[r²SCAN] lithium cadmium manganese fluoride LiCdMnF6 (C2/c) (remark: another spin order may be lower): net moment per formula unit = 4.00 μB
[HSE06] intermetallic TaMnAl2 (P4/mmm) (remark: doubtful: it relaxed to a cell whose proportions differ from the given one's by over 8%; another spin order may be lower): net moment per formula unit = 3.48 μB
[r²SCAN] Sc3AsSe3 (I4_132): net moment per formula unit = 0.00 μB
[r2SCAN+rVV10] Pb3Rh2Se3 (R-3): net moment per formula unit = 0.00 μB